Simulation summary

When AgSn2P3 (space group Cc) is calculated with DFT-PBEsol, the mean distance from the P site to its 4 nearest neighbours is 2.510 Å.